Computed values

At the vdW-DF2 level, Ba2LuRuO6 in #123 (remark: another spin order may be lower) shows a magnetic moment of 2.49 μB per formula unit.
At the LDA (VWN) level, Os2FeSn in #225 shows a magnetic moment of 3.44 μB per formula unit.
At the r2SCAN level, Cr6Ga3CN2 in #182 (remark: the magnetic order is undecided) shows a magnetic moment of 0.00 μB per formula unit.
At the r2SCAN+rVV10 level, Ge3N4 in #220 shows a magnetic moment of 0.00 μB per formula unit.
At the PBEsol level, BaNiCuP2 in #119 shows a magnetic moment of 0.00 μB per formula unit.
According to r2SCAN+rVV10, InSbSe in #62 has a magnetic moment of 0.00 μB per formula unit.
At the r2SCAN+U level, Li3Cr3SiO8 in #10 shows a magnetic moment of 0.00 μB per formula unit.
According to r2SCAN, Rb3MnRh2Sn4O14 in #2 (remark: the magnetic order is undecided) has a magnetic moment of 4.00 μB per formula unit.
According to PBEsol, Ba2UNiO6 in Fm-3m has a magnetic moment of 2.0 μB per formula unit.
According to r2SCAN, AgMgGe22O47 in #6 has a magnetic moment of 0.00 μB per formula unit.
According to LDA, BaIrGeO6 in #149 (remark: not the ground state) has a magnetic moment of 0.49 μB per formula unit.
At the r2SCAN+rVV10 level, Ga2SiS5 in #36 shows a magnetic moment of 0.00 μB per formula unit.
At the PBEsol level, TiNiCuAl in P4mm shows a magnetic moment of 0.30 μB per formula unit.
According to r2SCAN, Li2BaSiSe4 in #121 has a magnetic moment of 0.00 μB per formula unit.
According to r2SCAN, Gd2NiPd3Sn2 in #224 has a magnetic moment of 0.00 μB per formula unit.
At the HSE06+D3 level, AgZrIO6 in P312 shows a magnetic moment of 0.00 μB per formula unit.
At the r2SCAN+D3 level, KBa2NH2 in #164 shows a magnetic moment of 0.00 μB per formula unit.
At the r2SCAN+rVV10 level, K7Si3C32F21 in #143 shows a magnetic moment of 0.00 μB per formula unit.
According to r2SCAN, LiRuGe4 in #140 has a magnetic moment of 0.00 μB per formula unit.
At the r2SCAN level, GaAlBN3 in Pmm2 shows a magnetic moment of 0.00 μB per formula unit.
According to HSE06, CrRh2Te4 in #12 (remark: other calculations of this phase find no net moment) has a magnetic moment of 4.09 μB per formula unit.
At the r2SCAN level, CePd2Ga3 in P6/mmm (remark: the magnetic order is undecided) shows a magnetic moment of 0.00 μB per formula unit.
According to r2SCAN+rVV10, Na2Pb3I8 in #12 has a magnetic moment of 0.00 μB per formula unit.
According to PBE, Lu2Ni3B6 in #65 has a magnetic moment of 0.00 μB per formula unit.